cubic triuranium silicide | DFT-PBEsol | density of states within about 0.2 eV of the Fermi level 2.029 states/eV per atom | mean Fermi velocity 1.733 10⁵ m/s
chalcopyrite-ordered In0.5Ga0.5As | r2SCAN+rVV10 | mean linear thermal expansion (1000 K) 6.4 ppm/K | mean linear thermal expansion (1300 K) 6.4 ppm/K
tetragonal Li3GaTe4 in I-42m, no. 121 | DFT-PBEsol | density of states within about 0.2 eV of the Fermi level 0.423 states/eV per atom
trigonal Al4Cr2O9 in P-3c1, no. 165 | DFT (r2SCAN) | Curie Weiss temperature -177 K
tetragonal FeCu2Al3 in P4/mmm, no. 123 | DFT (r2SCAN) | shear modulus 90.3 GPa | Young's modulus 222 GPa | Poisson ratio 0.23 | density 5.86 g/cm³ | hydrostatic bulk modulus 135 GPa | universal anisotropy index 0.83
monoclinic barium metatantalate in C2/m, no. 12 | DFT (r2SCAN) | hole mass (at 6° from the normal to the ab plane) 0.84 m_e | hole mass (at 6° from a) 2.3 m_e | hole mass (along b) 6.8 m_e
orthorhombic TaCrB in Pnma, no. 62 | DFT (r2SCAN) | unscreened plasma energy of free electrons 3.38 eV | least unscreened plasma energy over polarisations 2.99 eV | lowest plasmon 23.01 eV | sunlight absorbed by an opaque piece 43 % | daylight through a 10 nm film 19 % | width of hyperbolic range 0.00 eV
Mo(110)–diamond-structured C(111) interface | r2SCAN+rVV10 | spacing 2.02 Å
Ba3Fe3O8 in Amm2 | hybrid DFT (HSE06) | sizes of the largest moments within atomic spheres (Fe) 3.91 μB | sizes of the largest moments within atomic spheres (O) 0.23 μB
orthorhombic SrPd2In3 in Cmcm, no. 63 | DFT (r2SCAN) | interband ε2 (0.5 eV) 64 | interband ε2 (0.75 eV) 43 | interband ε2 (1 eV) 24 | interband ε2 (1.25 eV) 19 | interband ε2 (1.5 eV) 19 | interband ε2 (2 eV) 18
monoclinic Ca6S5Se in C2/m, no. 12, ε_[100] = -1%, uniaxial | LAK | calculated band gap 3.0 eV
rhombohedral Mg2FeCu3 in R-3m, no. 166 | DFT (r2SCAN) (remark: not the ground state) | density of states within about 0.2 eV of the Fermi level 0.420 states/eV per atom | spin polarisation near the Fermi level -14.97 % | largest spin moment on one atom 2.775 μB
monoclinic C10H12Br4N2Pb(111) in C2/m, no. 12, top layer Br, then Br and 2 H | r2SCAN+rVV10 | empty surface states below conduction bottom 0.13 eV | tensile surface stress averaged over directions 0.1 N/m
tetragonal Sr2ScPt4Zn3 in P-4m2, no. 115 | DFT (r2SCAN) | formation energy -0.8 eV/atom
orthorhombic Zr6Co2Ru in Immm, no. 71 | DFT (r2SCAN) | mean Bader basin volume (Zr) 17.3 Å³ | mean Bader basin volume (Co) 19.1 Å³ | mean Bader basin volume (Ru) 28.6 Å³
cubic Mg2Sn(110)/orthorhombic Ag2SiO3(001) | r2SCAN+rVV10 with HSE06 band edges | valence offset (film less substrate) 2.08 eV | conduction offset (film less substrate) 0.0981 eV